DFT results

Formula & Space group & Method & Result \\
\hline
trigonal Hf$_{3}$ZrP$_{4}$ & P3m1 & r²SCAN & unit cell volume 145.2 Å³; number of atoms in the cell 8 \\
monoclinic Cd$_{2}$ZnSeSTe & C2 & MACE-MPA-0 (machine-learned potential) & unit cell volume (Z = 4) 686.7 Å³ \\
trigonal Zr$_{2}$CI$_{2}$ & P-3m1 & r²SCAN+D4 & unit cell volume (5 atoms) 116.2 Å³ \\
hexagonal close-packed yttrium & - & PBE & unit cell volume (2 atoms) 65.74 Å³ \\
Dy4Ni2InGe4 & C2/m & r²SCAN & volume of the conventional unit cell (22 atoms) 431.6 Å³ \\
rhombohedral ErOBr & R-3m & r²SCAN+rVV10 & cell volume V (hexagonal axes, Z = 6) 360.4 Å³ \\
PrPdSb2 & P4/nmm & r²SCAN & unit-cell volume 202.6 Å³; number of atoms in the cell 8 \\
tetragonal MgHgSn$_{2}$As$_{4}$ & I-4 & r²SCAN & conventional cell volume 448.7 Å³; number of formula units Z 2 \\
tetragonal Cs$_{4}$KAu$_{5}$ & P4/mmm & WC & unit-cell volume 336.9 Å³; number of formula units Z 1; volume per atom 33.69 Å³ \\
monoclinic Lu$_{10}$Mn$_{12}$CuC$_{18}$ & Cm & r²SCAN & unit-cell volume (Z = 2) 990.6 Å³ \\
α-trilithium nitride & - & PBEsol & cell volume V 43.42 Å³; number of atoms in the cell 4 \\
tetragonal GaMnIr$_{2}$ & P4/mmm & MACE-MPA-0 (machine-learned potential) & volume of the conventional unit cell 56.55 Å³; number of atoms in the cell 4 \\
rhombohedral Cd$_{5}$STe$_{4}$ & R3m & PET-MAD-S 1.6 (machine-learned potential) & unit cell volume (hexagonal axes) 992.9 Å³; number of formula units Z 3; volume per atom 33.10 Å³ \\
tetragonal Ag$_{2}$GaBO$_{4}$ & I-4 & LDA & volume of the unit cell 172.3 Å³; number of formula units Z 2; volume per atom 10.77 Å³ \\
cubic barium dichloride & Fm-3m & MACE-MPA-0 (machine-learned potential) & conventional cell volume (Z = 4) 409.9 Å³; volume per atom 34.16 Å³ \\
tetragonal SrCaZr$_{2}$O$_{6}$ & P4/mmm & PBEsol & cell volume (10 atoms) 139.6 Å³ \\